Simulation summary

DFT-LDA predicts that Ir2CoPtAl4 [Cmmm] (remark: another spin order may be lower) has a total magnetic moment per formula unit of 0.53 μB.